Sc4PdZn3 (space group P4/mmm) by r²SCAN → volume per atom 18.3 Å3/atom
CsNpCl6 (space group R-3m) by r²SCAN+U → calculated smallest direct gap 1.46 eV, calculated electronic band gap E_g with SOC included 1.34 eV
ordered SrIn0.5Ga2Al1.5 (space group P-4m2) by r²SCAN → In 5s electron count per atom (filled states) 1.0, centre of gravity of the occupied In 5s states with respect to the Fermi energy -6.27 eV, In 5p electron count per atom (filled states) 2.1, centre of gravity of the occupied In 5p states with respect to the Fermi energy -3.89 eV, Ga 4s electron count per atom (filled states) 1.1, centre of gravity of the occupied Ga 4s states with respect to the Fermi energy -6.71 eV
Re on 4H-SiC(000-1) by r²SCAN with HSE06 band edges (remark: this method failed its lab check) → n-type barrier height 1.26 eV, p-type barrier height 1.88 eV; vs expt.: Re on SiC (6H): Schottky barrier for electrons 0.8 eV (single crystal, (0001) face, 298 K, n-type, Si-face, XPS)
VIr (space group Pm-3m) by HSE06 → DOS within ~0.2 eV of E_F 0.571 states/eV per atom, spin polarisation of the electronic states near the Fermi level 87.27 %, maximum local spin moment 1.631 Bohr magnetons
AsTeSe3 (space group P21/m) by r²SCAN + SOC (remark: The undoped crystal's own electrons and holes change the coefficient by 10 μV/K or more up to 10²¹ per cm³ at 300 K, up to 10²¹ at 600 K and up to 10²¹ at 900 K, and the second set's often at heavier doping and lower temperature too. Those values, of which some even have their sign reversed, hang on the overlap, and on giving electrons and holes the same relaxation time. r2SCAN can close a real gap. HSE06 gives these bands no gap) → thermopower S (undoped, T = 300 K) 1 μV/K, thermopower S (undoped, T = 600 K) 1 μV/K, thermopower S (undoped, T = 900 K) 2 μV/K
BiSbO3 (space group C2/c) by r²SCAN → E_hull 114 meV per atom, cohesive energy 3.93 eV atom⁻¹, mass per unit volume 7.31 g/cm^3, heat of formation with spin-orbit effects included -1.152 eV atom⁻¹
hexagonal La2O3, V(La)-mediated Ge(La) diffusion, doubly negative by HSE06 (remark: The lowest form's or the saddle's largest moves, in the smaller cell and then in HSE06, add up to over 0.8 Å, so HSE06's value is less sure; this method missed its lab check) → ΔE_m for migration in the (0 0 1) plane 1.91 eV